At the DFT-r2SCAN level, Ga<sub>3</sub>PtBa in I4mm shows a N(E<sub>F</sub>) of 0.46 per eV per atom.
At the DFT-r2SCAN level, AlCr<sub>2</sub>B<sub>2</sub> in P4/mbm shows a N(E<sub>F</sub>) of 0.42 per eV per atom.